DFT results

- Pd$_{2}$Au$_{6}$Bi [C2/m]: DFT (r2SCAN) interband ε2 (3 eV) 11, interband ε2 (5 eV) 6.0
- Au$_{4}$In$_{3}$Sn$_{3}$ [P3m1]: DFT (r2SCAN) interband ε2 (0.5 eV) 111, interband ε2 (0.75 eV) 59, interband ε2 (1 eV) 46, interband ε2 (1.25 eV) 54, interband ε2 (1.5 eV) 42, interband ε2 (2 eV) 24
- Nb$_{2}$W [Fmmm]: DFT (r2SCAN) interband ε2 (0.5 eV) 59, interband ε2 (0.75 eV) 36, interband ε2 (1 eV) 26, interband ε2 (1.25 eV) 21, interband ε2 (1.5 eV) 20, interband ε2 (2 eV) 23
- BaLaPt$_{2}$Sb$_{2}$ [P-3m1]: r2SCAN+rVV10 interband ε2 (0.5 eV) 17, interband ε2 (0.75 eV) 19, interband ε2 (1 eV) 16, interband ε2 (1.25 eV) 22, interband ε2 (1.5 eV) 18, interband ε2 (2 eV) 9.0
- CaPdAl3 [I4mm]: DFT (r2SCAN) interband ε2 (0.5 eV) 38, interband ε2 (0.75 eV) 33, interband ε2 (1 eV) 34, interband ε2 (1.25 eV) 28, interband ε2 (1.5 eV) 24, interband ε2 (2 eV) 14
- Ti4V2Al3C3 [C2/c]: DFT (r2SCAN) interband ε2 (0.5 eV) 37, interband ε2 (0.75 eV) 31, interband ε2 (1 eV) 29, interband ε2 (1.25 eV) 24, interband ε2 (1.5 eV) 20, interband ε2 (2 eV) 17
- Hf8ON2 [C2/m]: DFT (r2SCAN) interband ε2 (0.5 eV) 41, interband ε2 (0.75 eV) 37, interband ε2 (1 eV) 29, interband ε2 (1.25 eV) 24, interband ε2 (1.5 eV) 19, interband ε2 (2 eV) 16
- La$_{2}$Pd$_{3}$GeSi$_{4}$ [P-4m2]: DFT (r2SCAN) interband ε2 (3 eV) 13, interband ε2 (5 eV) 8.3
- Sc$_{4}$NiRu$_{2}$Zn [R-3m]: DFT (r2SCAN) interband ε2 (0.5 eV) 84, interband ε2 (0.75 eV) 53, interband ε2 (1 eV) 47, interband ε2 (1.25 eV) 29, interband ε2 (1.5 eV) 15, interband ε2 (2 eV) 11
- La$_{3}$Pd$_{4}$Au$_{2}$ [C2/m]: DFT (r2SCAN) interband ε2 (3 eV) 14, interband ε2 (5 eV) 7.0
- La$_{3}$Rh$_{7}$Zn$_{2}$ [R-3m]: DFT (r2SCAN) interband ε2 (0.5 eV) 81, interband ε2 (0.75 eV) 69, interband ε2 (1 eV) 60, interband ε2 (1.25 eV) 51, interband ε2 (1.5 eV) 38, interband ε2 (2 eV) 25
- TaRuPt2 [I4/mmm]: DFT (r2SCAN) interband ε2 (3 eV) 28, interband ε2 (5 eV) 11
- Ba$_{3}$Ga$_{2}$Si$_{3}$ [Cmcm]: DFT (r2SCAN) interband ε2 (0.5 eV) 42, interband ε2 (0.75 eV) 27, interband ε2 (1 eV) 17, interband ε2 (1.25 eV) 13, interband ε2 (1.5 eV) 13, interband ε2 (2 eV) 12
- CrNiPt$_{2}$ [P4/mmm]: DFT (r2SCAN) interband ε2 (0.5 eV) 78, interband ε2 (0.75 eV) 72, interband ε2 (1 eV) 46, interband ε2 (1.25 eV) 37, interband ε2 (1.5 eV) 27, interband ε2 (2 eV) 23
- LaMg$_{4}$Zn$_{2}$ [P4$_{2}$/mnm]: DFT (r2SCAN) interband ε2 (3 eV) 9.8, interband ε2 (5 eV) 3.8
- Y$_{6}$Ag$_{16}$Al$_{7}$ [Fm-3m]: DFT (r2SCAN) interband ε2 (0.5 eV) 135, interband ε2 (0.75 eV) 70, interband ε2 (1 eV) 45, interband ε2 (1.25 eV) 36, interband ε2 (1.5 eV) 21, interband ε2 (2 eV) 12
- La$_{2}$NiPd$_{3}$Sn$_{4}$ [P-4m2]: DFT (r2SCAN) interband ε2 (3 eV) 9.4, interband ε2 (5 eV) 8.4
- YPt$_{2}$CuGa [I-4m2]: DFT (r2SCAN) interband ε2 (3 eV) 11, interband ε2 (5 eV) 6.3
- La$_{8}$Ga$_{2}$Sb [C2/m]: DFT (r2SCAN) interband ε2 (3 eV) 10, interband ε2 (5 eV) 5.4
- Zr$_{2}$RuIr$_{3}$Si$_{4}$ [P-4m2]: DFT (r2SCAN) interband ε2 (3 eV) 16, interband ε2 (5 eV) 10
- La$_{3}$Mg$_{2}$Pd$_{3}$In [Amm2]: DFT (r2SCAN) interband ε2 (3 eV) 9.6, interband ε2 (5 eV) 6.1
- Ta$_{6}$Ga$_{5}$ [P6$_{3}$/mmc]: DFT (r2SCAN) interband ε2 (0.5 eV) 45, interband ε2 (0.75 eV) 36, interband ε2 (1 eV) 35, interband ε2 (1.25 eV) 31, interband ε2 (1.5 eV) 27, interband ε2 (2 eV) 22
- Ag$_{3}$O [P-31m]: DFT (r2SCAN) interband ε2 (3 eV) 10, interband ε2 (5 eV) 4.8
- CaNi$_{3}$P$_{2}$ [C2/m]: DFT (r2SCAN) interband ε2 (0.5 eV) 83, interband ε2 (0.75 eV) 50, interband ε2 (1 eV) 33, interband ε2 (1.25 eV) 20, interband ε2 (1.5 eV) 14, interband ε2 (2 eV) 12